{"compound": "LaRu2As2", "space_group": "I4/mmm, No. 139", "system": "isolated Mn solute atom", "method": "DFT (r2SCAN)", "remark": "it replaces Ru; with a chemical potential of 0.0 eV for the replaced atom", "heat of solution from its element [eV]": 0.43}
{"compound": "ScMn2", "space_group": "Fd-3m, No. 227", "method": "DFT (r2SCAN)", "energy of formation [eV/atom]": -0.1}
{"compound": "ilmenite NiTiO3", "space_group": "R-3", "system": "(01-12) surface, on: cation", "method": "r2SCAN+U", "adsorption energy of NH3 on a metal or metalloid ion [eV]": -1.37}
{"compound": "P-3m1 HfTe2(0001) on P4/mbm Mo3B2(100)", "method": "r2SCAN+rVV10", "work of separation [J/m²]": 1.55, "shortest distance across [Å]": 2.29, "contact potential [eV]": 0.985}
{"compound": "Pt(111)/hexagonal Co(10-11) junction, lattice match 4", "method": "r2SCAN+rVV10", "work of separation [J/m²]": 4.96, "shortest distance across [Å]": 2.45, "contact potential [eV]": 1.03}
{"compound": "AcScNpO6", "space_group": "P-31c, No. 163", "method": "r2SCAN+U", "volume [Å³/atom]": 16}
{"compound": "TaVO4", "space_group": "I41md, No. 109", "method": "spin-polarised G₀W₀@HSE06", "margin from the conduction edge up to the lowest empty d level by G0W0 from HSE06 [eV]": 0.00}
{"compound": "Sc4SeS5", "space_group": "C2/m, No. 12", "system": "Va_S center, Wyckoff position 4i (0.34, 0, 0.67), at the chemical potential limit that most favours the defect", "method": "r2SCAN with HSE06 band edges", "remark": "further charges may be stable", "formation energy with Fermi level at valence band top (charge +2) [eV]": -1.90, "formation energy with Fermi level at valence band top (charge +1) [eV]": -0.98, "formation energy with Fermi level at valence band top (charge 0) [eV]": -0.01}
{"compound": "CmPS3", "space_group": "P-1, No. 2", "method": "r2SCAN+rVV10", "energy of formation [eV/atom]": -1.2}
{"compound": "fluorite-type PtSn2", "space_group": "Fm-3m", "system": "-1.2% biaxial strain in the (110) plane", "method": "DFT (r2SCAN)", "density [g/cm³]": 10.63, "mean distance to the nearest neighbour [Å]": 2.784, "shortest distance from Pt to its first shell of neighbours [Å]": 2.784, "longest distance from Pt to its first shell of neighbours [Å]": 2.815, "strain normal to the (110) plane [%]": 1.528}
{"compound": "Cu3Fe4AmO12", "space_group": "Im-3, No. 204", "method": "r2SCAN+U", "energy of formation [eV/atom]": -1.6}
{"compound": "V2MoCo9", "space_group": "P4/mmm", "method": "r2SCAN + SOC", "orbital moments (spins along c, V) [μB]": -0.013, "orbital moments (spins along a, V) [μB]": -0.013}